formula	space group	system	theory	average volume per atom [Å³ per atom]
VCo3Al2	P4/mmm	uniaxial [001] strain of +1.2%	PBEsol	11.5
BaO4	C2/c	-	r²SCAN	14.0
ordered Sn0.2Ge0.4Si0.4	Imm2	-	r²SCAN	23.9
Sc2Cr2Si2C	C2/m	-	r²SCAN	14.5